First-principles data

Y5GeTe4 [I4/m] | r2SCAN+rVV10 | distance to the convex hull: 13 meV per atom | cohesive energy Ec: 5.12 eV/atom | Fermi-level density of states: 0.46 per eV per atom | Sommerfeld constant without mass enhancement: 10.8 mJ/(mol K²) | density: 6.03 g/cm^3 | formation energy with SOC: -1.533 eV/atom